r²SCAN predicts that LiMg6InO8 (Fm-3m) has a unit-cell volume (64 atoms) of 618.9 Å³ and a volume per atom of 9.670 Å³.
MACE-MPA-0 (machine-learned potential) predicts that orthorhombic zirconium germanate (Pmc2$_{1}$) has a unit-cell volume of 145.0 Å³, a number of atoms in the cell of 12 and a volume per atom of 12.09 Å³.
SevenNet-l3i5 (machine-learned potential) gives trigonal SrMg$_{2}$As$_{2}$ (P$\bar{3}$m1) a unit-cell volume (Z = 1) of 128.0 Å³.
GGA-PBEsol gives monoclinic GaAl$_{4}$ (C2/m) a unit-cell volume of 164.8 Å³ and a number of formula units Z of 2.
HSE06 gives Nd2O2S (P-3m1) a unit-cell volume (5 atoms) of 92.70 Å³ and a volume per atom of 18.54 Å³.
GGA-PBEsol gives orthorhombic Ag$_{7}$Cd (Fmmm) a unit-cell volume (32 atoms) of 543.0 Å³ and a volume per atom of 16.97 Å³.
r²SCAN predicts that cubic CaAuN (F$\bar{4}$3m) has a unit-cell volume of 198.2 Å³, a number of formula units Z of 4 and a volume per atom of 16.52 Å³.
SCC-DFTB (tight binding) predicts that hexagonal diamond silicon (P6$_{3}$/mmc) has a unit-cell volume (4 atoms) of 81.47 Å³.